Simulation summary

Ti3Ru (Cmcm) / DFT (r2SCAN) / volume of the unit cell: 249.4 Å³ / number of formula units Z: 4
MgSiP2 (R-3m) / DFT (PBE) / unit cell volume (hexagonal axes): 203.9 Å³ / number of atoms in the cell: 12
inverse Heusler Mn$_2$CoSi (F$\bar{4}$3m) / DFT (PBEsol) / unit cell volume: 170.8 Å³ / number of atoms in the cell: 16
Ga5 In1 P6 (Cm) / GFN1-xTB (tight binding) / conventional cell volume: 550.0 Å³ / number of formula units Z: 2
F6 Fe1 In1 (R$\bar{3}$m) / SevenNet-l3i5 (machine-learned potential) (remark: not the ground state) / volume of the unit cell (hexagonal axes): 279.3 Å³ / number of formula units Z: 3
AlB2-type ScB$_2$ (P6/mmm) / BEEF-vdW / unit-cell volume (3 atoms): 30.03 Å³ / volume per atom: 10.01 Å³
Mg2Hg4Se4TeS (Cm) / PET-OMat-S (machine-learned potential) / volume of the conventional unit cell: 715.2 Å³ / number of atoms in the cell: 24
Cs1 F6 Nb1 (Fm$\bar{3}$m) / hybrid DFT (HSE06) / cell volume V: 961.9 Å³ / number of atoms in the cell: 32
Fe2 Mn1 Ni1 (Pmmm) / vdW-DF-cx / unit cell volume: 44.89 Å³ / number of atoms in the cell: 4
In2Ga2SSe3 (P3m1) / DFT (LDA) / cell volume (8 atoms): 198.9 Å³
Be1 Se1 (P4$_2$/mnm) / r2SCAN+D3(BJ) / conventional cell volume (8 atoms): 141.5 Å³
rhombohedral Bi2Se3 (R-3m) / PET-OMat-S+D3(BJ) (machine-learned potential) / cell volume (hexagonal axes): 425.3 Å³ / number of formula units Z: 3 / volume per atom: 28.35 Å³
Ba3 K2 Nb2 O13 Re2 (Cmcm) / DFT (r2SCAN) / volume of the conventional unit cell: 1213 Å³ / number of atoms in the cell: 88
Bi1 Cu3 O4 (P2/m) / r2SCAN+rVV10 / unit cell volume: 214.6 Å³ / number of formula units Z: 2
Ni3 O5 V1 (P6$_3$/mmc) / r2SCAN+U / unit-cell volume: 174.8 Å³ / number of formula units Z: 2
Al3 Ga1 In2 N6 (Cm) / DFT (PBE) / volume of the conventional unit cell: 298.6 Å³ / number of formula units Z: 2 / volume per atom: 12.44 Å³